Simulation summary

At the DFT (r2SCAN) level, NiAs-type manganese bismuthide shows a Fermi-level density of states g(E_F) in the presence of SOC of 0.43 per eV per atom. At the DFT (r2SCAN) level, intermetallic Ti₉ZnBi₂ in P4/mmm shows a Fermi-level density of states g(E_F) in the presence of SOC of 0.84 per eV per atom.